DFT results

Crystal; Symmetry; Functional; Result
CoB; Pnma; SevenNet-0 (machine-learned potential); "cell volume V 61.88 Å³; number of formula units Z 4"
cubic yttrium oxyfluoride; #216; PBEsol; unit cell volume (12 atoms) 153.2 Å³
Sr2AlSbO6; Fm-3m; PET-MAD-S 1.6+D3(BJ) (machine-learned potential); "cell volume V 465.4 Å³; number of formula units Z 4; volume per atom 11.64 Å³"
Sr8NbRuO12; R-3; MACE-MPA-0 (machine-learned potential); unit cell volume (hexagonal axes, Z = 3) 1029 Å³
Rb3FeO3 (rubidium iron oxide); #12; r²SCAN+U; unit cell volume (Z = 4) 565.0 Å³
Ag2 Ge1 S1 Te3 Zn1; #8; HSE06+D3; "conventional cell volume (Z = 2) 428.3 Å³; volume per atom 26.77 Å³"
ZnTe; R-3m; r²SCAN+D3(BJ); cell volume V (hexagonal axes, Z = 6) 333.6 Å³
zincblende beryllium polonide; -; r2SCAN; "cell volume V 202.2 Å³; number of formula units Z 4; volume per atom 25.28 Å³"